We ran rev-vdW-DF2 on PdMoTe4 (space group P2/m) and found that its unit cell volume is 153.2 Å³ and its number of atoms in the cell is 6. We ran r²SCAN+rVV10 on Eu2SiSe4 (space group I-42d) and found that its conventional cell volume (Z = 4) is 876.4 Å³. When Ba5La3Zn3TaO15 (space group P6_3mc) is calculated with DFT-r2SCAN, the cell volume is 860.2 Å³, the number of formula units Z is 2 and the volume per atom is 15.93 Å³. When Nb2Ni3Al (space group P6_3/mmc) is calculated with DFT-HSE06, the unit-cell volume (Z = 2) is 158.7 Å³. We ran r²SCAN+rVV10 on FeSnSe3 (space group Cccm) and found that its cell volume is 497.8 Å³ and its number of formula units Z is 4. We ran DFT-r2SCAN on Ta7B4C4 (space group Immm) and found that its unit cell volume (Z = 2) is 323.1 Å³. When Ag2S4O13 (space group P1) is calculated with r²SCAN+rVV10, the conventional cell volume (Z = 1) is 253.3 Å³. We ran DFT-PBE on La2TiBiO6 (space group P4/mmm) and found that its unit cell volume (Z = 1) is 150.8 Å³. We ran DFT-HSE06 on LiAsSe2 (space group R3m) and found that its volume of the conventional unit cell (hexagonal axes, 12 atoms) is 250.6 Å³. We ran DFT-r2SCAN on LiNbRuSi (space group F-43m) and found that its volume of the unit cell (Z = 4) is 218.4 Å³. We ran PET-OMat-S (machine-learned potential) on Mn2Fe3Ni3 (space group Pmm2) and found that its volume of the conventional unit cell (Z = 1) is 88.59 Å³. We ran SG4 on BaMgAu (space group P-6m2) and found that its unit-cell volume (3 atoms) is 89.58 Å³. We ran r²SCAN+U+rVV10 on K2Mn3I8 (space group R-3m) and found that its unit-cell volume (hexagonal axes, 39 atoms) is 1516 Å³. When Ga2Al2Sb3As (space group R3m) is calculated with DFT-PBE, the volume of the conventional unit cell (hexagonal axes) is 685.0 Å³ and the number of atoms in the cell is 24. When Al5InP2As3Sb (space group Pmm2) is calculated with GFN1-xTB (tight binding), the cell volume V (Z = 1) is 272.0 Å³. When MgO is calculated with DFT-PBEsol, the unit-cell volume (8 atoms) is 74.96 Å³.